First-principles data

SrCa2Cu2Si2 (R-3m) was studied in r2SCAN meta-GGA, where its quadrupole coupling size (Ca) equals 3.03 MHz, its highest NQR line (Ca) equals 0.650 MHz, its field gradient Vzz (Cu) equals 8.47 ×10²¹ V/m², its field gradient's asymmetry (Cu) equals 0.00, its quadrupole coupling size (Cu) equals 45.0 MHz and its highest NQR line (Cu) equals 22.5 MHz.

VCr3Ir4 (I4/mmm) was studied in r2SCAN meta-GGA, where its plasma frequency equals 4.25 eV, its rms Fermi velocity equals 3.50 ×10⁵ m/s, its resistivity times mean free path equals 10.5 ×10⁻¹⁶ Ω m², its lowest plasma frequency equals 3.55 eV, its highest plasma frequency equals 4.55 eV and its resistivity times mean free path along best axis equals 8.89 ×10⁻¹⁶ Ω m².

Within r2SCAN+rVV10, CrSbS4 (C2/m) is found to have a mean on site force constant (Cr) of 196 N/m, a mean on site force constant (Sb) of 224 N/m and a mean on site force constant (S) of 133 N/m.

Within r2SCAN meta-GGA, SrAl2Si2 (P63/mmc) is found to have a wavelength (dip in reflectance) of 740 nm and a reflectance (dip in reflectance) of 39 %.

Within r2SCAN+U, NaCo(SO4)2 (C2/m) is found to have a mean electron effective mass of 5.10 m_e.

Ni2SnSb (Pmmn) was studied in r2SCAN+rVV10, where its density equals 8.84 g/cm³, its energy above competing phases equals -8 meV/atom, its cohesive energy equals 4.30 eV/atom and its states at Fermi level equals 0.49 per eV per atom.

La2CrRh3As4 (P-4m2) was studied in r2SCAN meta-GGA, where its volume equals 18.9 Å³/atom.

Cu4Sn (I4/m) was studied in r2SCAN meta-GGA, where its lowest optical phonon at the zone centre (negative if imaginary) equals 101.5 cm⁻¹.

27R-SiC was studied in r2SCAN meta-GGA (remark: signs depend on the cell's orientation), where its piezoelectric strain coefficient (d15) equals 0.1 pC/N, its piezoelectric strain coefficient (d22) equals 0.0 pC/N, its piezoelectric strain coefficient (d31) equals -0.1 pC/N and its piezoelectric strain coefficient (d33) equals 0.2 pC/N.

Within HSE06 hybrid DFT, NiCoGeO4 (P4122) is found to have a sizes of the largest moments within atomic spheres (Co) of 2.52 μB and a sizes of the largest moments within atomic spheres (Ni) of 1.69 μB.

Ti2RhSn (P4/mmm) was studied in r2SCAN meta-GGA, where its states at the Fermi level per eV per atom of its element (Ti 3d) equals 0.73, its states at the Fermi level per eV per atom of its element (Rh 4d) equals 0.42, its states at the Fermi level per eV per atom of its element (Sn 5s) equals 0.020 and its states at the Fermi level per eV per atom of its element (Sn 5p) equals 0.19.

Within r2SCAN with hybrid band edges, a-Al0.8Si0.2O1.6/GaN (remark: a learned potential made the glass; this method failed a lab check: barrier for electrons) is found to have an electron barrier of 3.17 eV.

MnFePtNi9 (P4mm) was studied in SevenNet-l3i5 (machine-learned potential), where its volume equals 11.4 Å³/atom.

Mg8Rh2Ag (C2/m) was studied in r2SCAN meta-GGA, where its states at the Fermi level equals 0.32 per eV per atom.

Within HSE06 hybrid DFT, BiAl2Se4 (P4/nnc) is found to have a calculated band gap of 3.02 eV.

MgNi3Ge2 (P63/mmc) was studied in r2SCAN meta-GGA, where its shear modulus equals 58 GPa and its Young's modulus equals 150 GPa.

Within r2SCAN+U, Ca3Mn2W2O12 (P1) is found to have a distance to the next valence band of its spin of 0.04 eV.

Within PBEsol+DMFT at 600 K with a fixed double counting, Nb2MnC2 (P-3m1) (double counting: fixed, bands: pbesol, kelvin: 600) is found to have a magnetic ions' share of the states at the poorer edge of the gap by DMFT, taken as 0 if there is no gap or a wide band sets it of 0.00 %.

Within r2SCAN meta-GGA, Pd14AgGe (Amm2) is found to have a states at the Fermi level of 1.16 per eV per atom.

Within r2SCAN meta-GGA, NaSrLaZn3O6 (P212121) (temperature: 300) is found to have a lattice thermal conductivity in its best direction at 300 K by the Boltzmann equation in r2SCAN of 2.74 W/(m K), a mean lattice thermal conductivity with one isotope of each element at 300 K by the Boltzmann equation in r2SCAN of 2.45 W/(m K), a share of the heat-carrying phonons' scattering that is by four-phonon collisions at 300 K by the Boltzmann equation in r2SCAN of 7.5 %, a free path beyond which half of the heat is carried at 300 K by the Boltzmann equation in r2SCAN of 22.2 nm, a lattice thermal conductivity along a at 300 K by the Boltzmann equation in r2SCAN of 2.74 W/(m K) and a lattice thermal conductivity along b at 300 K by the Boltzmann equation in r2SCAN of 2.59 W/(m K).

Within r2SCAN meta-GGA, BaGeTeO6 (P-6c2) (remark: signs depend on the cell's orientation) is found to have a second-harmonic coefficient (d22) of -1.30 pm/V.

Within r2SCAN meta-GGA, YCuSnSe3 (P21/m) is found to have a rms displacement at 298 K (Sn, a) of 0.116 Å, a rms displacement at 298 K (Se, a) of 0.110 Å, a rms displacement at 298 K (Se, b) of 0.122 Å and a rms displacement at 298 K (Se, c) of 0.112 Å.

C6H2Cl4InN2S4 (Cmcm) was studied in r2SCAN+rVV10, where its distance to the next valence band of its spin equals 0.00 eV.

Within r2SCAN+rVV10, SrPdBi3 (Pmn21) is found to have a mean Bader charge (Sr) of 1.40 e, a mean Bader charge (Pd) of -0.66 e and a mean Bader charge (Bi) of -0.25 e.